Ni2AuIn4Ga in R-3m, #166 by r²SCAN -> unit cell volume (hexagonal axes, 24 atoms) 451.9 Å³
rock-salt magnesium monosulfide by SevenNet-0 (machine-learned potential) -> unit-cell volume (Z = 4) 142.5 Å³
ThSbTe in P4/nmm by MACE-MPA-0 (machine-learned potential) -> unit cell volume (Z = 2) 179.8 Å³
Cu2O in Fd-3m by SevenNet-0 (machine-learned potential) -> volume of the conventional unit cell (24 atoms) 601.2 Å³
Ba2MgAs2 in Cmc21 by r²SCAN -> cell volume V (20 atoms) 655.2 Å³
Sb2Se5 (diantimony pentaselenide) in C2/c, #15 by r²SCAN -> volume of the unit cell 796.9 Å³, number of atoms in the cell 28, volume per atom 28.46 Å³
Cd4Se3S in P-43m, #215 by r²SCAN -> volume of the unit cell 223.6 Å³, number of formula units Z 1
Y2NiAuAl6 in P4mm, #99 by r²SCAN -> conventional cell volume 185.8 Å³, number of formula units Z 1
CaAgAl in Pnma, #62 by r²SCAN -> cell volume (12 atoms) 265.0 Å³, volume per atom 22.08 Å³
InF3 (indium trifluoride) in R-3c, #167 by PBE0 -> volume of the unit cell (hexagonal axes) 394.6 Å³, number of atoms in the cell 24
BaLaS2F in P4/nmm, #129 by PET-MAD-S 1.6+D3(BJ) (machine-learned potential) -> unit cell volume (10 atoms) 256.2 Å³, volume per atom 25.62 Å³
KGa6 in Pm-3m, #221 by PBEsol -> conventional cell volume 215.3 Å³, number of atoms in the cell 7, volume per atom 30.76 Å³
Sr2Mg4Pt2SnPb in Amm2 by r²SCAN -> unit cell volume (20 atoms) 500.3 Å³
InCrNbO7 in P-3, #147 by r²SCAN+rVV10 -> cell volume (Z = 2) 270.8 Å³, volume per atom 13.54 Å³
In5GaSb6 in C222, #21 by rMS-RPBEl -> unit cell volume (24 atoms) 833.0 Å³
Ta3Mo in P4/mmm, #123 by PBEsol -> unit cell volume (Z = 1) 67.91 Å³
WVO4 in Cmmm, #65 by PBE -> unit cell volume (Z = 2) 130.3 Å³
YRu3AlSn in P-6m2, #187 by HSE06 -> cell volume V (Z = 1) 107.5 Å³
Mg4ScAg in P4/mmm, #123 by r²SCAN+rVV10 -> cell volume V (6 atoms) 125.9 Å³, volume per atom 20.98 Å³
Li2AlInTe4 in I-4, #82 by r²SCAN -> unit cell volume 507.3 Å³, number of formula units Z 2
Rb11Hg(COS)(OCN)11 in P1, #1 by r²SCANh -> unit-cell volume (48 atoms) 907.2 Å³, volume per atom 18.90 Å³
Sr3Nb2As4 in R-3m, #166 by r²SCAN -> cell volume V (hexagonal axes) 745.5 Å³, number of atoms in the cell 27
Mn3Co in P63/mmc, #194 by PBEsol -> volume of the unit cell (8 atoms) 81.20 Å³
HfNb2C3 in P-3m1 by r²SCAN+SOC -> volume of the conventional unit cell 69.76 Å³, number of atoms in the cell 6